Computed values

When olivine-type Mn2SiS4 (space group Pnma) is calculated with Boltzmann equation in r²SCAN (remark: without scattering by spins), the r2SCAN anisotropy ratio (max/min) of the lattice thermal conductivity κ_L at 300 K is 1.98, the smallest principal value of the lattice thermal conductivity tensor at 300 K calculated with the r²SCAN functional is 1.69 W/(m K) and the direction-averaged lattice contribution to the thermal conductivity at 300 K from Boltzmann transport theory at the r2SCAN level is 2.49 W/(m K).